Computed values

PBE force theorem, mean field predicts that BaFe2Te4 in I4/m (transition: Néel) has a T_N (MFA, magnetic force theorem) of 1402 K.
PBE force theorem, mean field gives RbTlCrF4 in I-4m2 (transition: Néel) a T_N (MFA, magnetic force theorem) of 177 K.